Computed values

We ran HSE on Sn2As3P (space group Cm) and found that its net spin moment is 0.0 μB/atom.
When the manganese silicide Mn3Si (space group Fm-3m) is calculated with DFT-LDA (remark: in its own antiferromagnetic order), the net spin moment is 0.0 μB/atom.
We ran r²SCAN on the vanadium chloride VCl3 (space group R-3) (remark: in its own antiferromagnetic order) and found that its net spin moment is 0.0 μB/atom.
When the La-Ir-Al compound LaIrAl4 (space group Pmma) is calculated with r²SCAN, the net spin moment is 0.0 μB/atom.
When the radium vanadium nitride RaVN2 (space group Cmce) is calculated with r²SCAN, the net spin moment is 0.0 μB/atom.
When the Co-Sn compound Co4Sn5 (space group P-3m1) is calculated with r²SCAN (remark: the magnetic order is undecided), the net spin moment is 0.8 μB/atom.
We ran HSE06+D3 on Zn2NOF5 (space group P31m) and found that its net spin moment is 0.0 μB/atom.
We ran r²SCAN on the strontium calcium iridium oxide Sr3CaIrO6 (space group R-3c) (remark: the magnetic order is undecided) and found that its net spin moment is 0.1 μB/atom.